Calculated properties

Calculations on Zn$_{2}$HgCdS$_{4}$ [P3m1] with Stillinger-Weber (force field) yield a conventional cell volume of 355.8 Å³, a number of formula units Z of 2 and a volume per atom of 22.23 Å³.

Calculations on Al$_{3}$Se$_{2}$S [P3m1] with r2SCAN+D3(BJ) yield a conventional cell volume (12 atoms) of 284.9 Å³.

With PBE+U, we obtain for VCdCuF$_{6}$ [P-31c] a volume of the conventional unit cell of 249.7 Å³ and a number of formula units Z of 2.

With r²SCAN, we obtain for PdMn$_{2}$Cr [I-4m2] a volume of the conventional unit cell of 118.3 Å³, a number of atoms in the cell of 8 and a volume per atom of 14.79 Å³.

Calculations on Mg$_{4}$KN$_{3}$ [P4/mmm] with r²SCAN yield a unit cell volume of 123.4 Å³ and a number of atoms in the cell of 8.

Calculations on GaAl$_{5}$N$_{5}$As [P1] with PET-MAD-S 1.6 (machine-learned potential) yield a unit-cell volume of 146.3 Å³ and a number of formula units Z of 1.

Calculations on Cs$_{4}$OBr$_{2}$ [I4/mmm] with r²SCAN yield a cell volume V (14 atoms) of 609.4 Å³ and a volume per atom of 43.53 Å³.

With r2SCAN+SOC, we obtain for TaNbMo2C3 [R3m] a cell volume (hexagonal axes) of 248.5 Å³ and a number of formula units Z of 3.

With PBE+U, we obtain for Hg$_{11}$Co$_{6}$PrGd$_{4}$ [Cmmm] a volume of the unit cell (44 atoms) of 933.2 Å³.

Calculations on GaFe$_{2}$C [P-6m2] with r²SCAN yield a volume of the unit cell (8 atoms) of 84.36 Å³ and a volume per atom of 10.54 Å³.

Calculations on Na$_{5}$SiP$_{3}$O$_{12}$ [R32] with PBEsol yield a volume of the conventional unit cell (hexagonal axes) of 1430 Å³, a number of formula units Z of 6 and a volume per atom of 11.35 Å³.

With PET-OMat-S (machine-learned potential), we obtain for PbSiC2 [P3m1] a unit cell volume (Z = 1) of 57.49 Å³ and a volume per atom of 14.37 Å³.

With r²SCAN, we obtain for CrGaFe$_{2}$O$_{6}$ [Cm] a cell volume V (Z = 2) of 214.8 Å³.

With PET-OMAD-S (machine-learned potential), we obtain for zinc-blende GaP [F-43m] a conventional cell volume of 160.8 Å³, a number of formula units Z of 4 and a volume per atom of 20.10 Å³.

Calculations on Nb$_{16}$RbSi$_{4}$Te$_{16}$ [P4/m] with r2SCAN+rVV10 yield a cell volume (37 atoms) of 1047 Å³.

With r²SCAN, we obtain for ErPrS$_{3}$ [P2$_{1}$/m] a cell volume V (Z = 8) of 926.8 Å³.

Calculations on wurtzite CdTe with Stillinger-Weber (force field) yield a volume of the conventional unit cell of 137.7 Å³ and a number of atoms in the cell of 4.

Calculations on Nb5MoSn2 [P-4m2] with r²SCAN yield a unit cell volume of 145.8 Å³ and a number of atoms in the cell of 8.

With r²SCAN, we obtain for Co$_{17}$P$_{8}$ [Fm-3m] a volume of the conventional unit cell (Z = 4) of 1098 Å³.

Calculations on Fe$_{2}$CoTe$_{3}$ [Pmmn] with r²SCAN yield a cell volume of 313.3 Å³ and a number of formula units Z of 2.

Calculations on BiCuTe [C2/c] with LDA yield a unit-cell volume of 577.3 Å³ and a number of formula units Z of 8.

With r²SCAN, we obtain for Ru$_{2}$Mo [P6$_{3}$/mmc] a conventional cell volume (12 atoms) of 177.2 Å³.

With r²SCAN, we obtain for Pd$_{2}$CaSeO$_{6}$ [Cmmm] a unit-cell volume of 239.8 Å³ and a number of atoms in the cell of 20.

Calculations on GaBeTi [P6$_{3}$/mmc] with r²SCAN yield a cell volume of 158.3 Å³ and a number of formula units Z of 4.

With PBEsol, we obtain for BiZrBaNaO$_{6}$ [F-43m] a unit cell volume (Z = 4) of 575.1 Å³.

With PBE, we obtain for Cd$_{3}$SeTe$_{2}$ [Imm2] a unit cell volume (12 atoms) of 403.8 Å³.

Calculations on InSiS$_{3}$ [P-31m] with r2SCAN+rVV10 yield a conventional cell volume (Z = 2) of 218.5 Å³ and a volume per atom of 21.85 Å³.

With LAK, we obtain for MgHgS$_{2}$ [R3m] a unit-cell volume (hexagonal axes) of 300.3 Å³ and a number of formula units Z of 3.

Calculations on LiGdAl4 [F-43m] with r²SCAN yield a cell volume of 467.8 Å³, a number of atoms in the cell of 24 and a volume per atom of 19.49 Å³.

With r2SCAN+D3(BJ)+SOC, we obtain for C$_{3}$F$_{3}$BrN$_{2}$S$_{3}$ [P2$_{1}$/m] a volume of the conventional unit cell of 438.3 Å³ and a number of formula units Z of 2.

With PET-OMat-S (machine-learned potential), we obtain for PdPt$_{2}$NiSc$_{4}$ [R-3m] a cell volume (hexagonal axes) of 421.1 Å³ and a number of formula units Z of 3.

With HSE06, we obtain for VRh$_{3}$As$_{4}$ [Pm] a volume of the unit cell of 123.5 Å³, a number of atoms in the cell of 8 and a volume per atom of 15.44 Å³.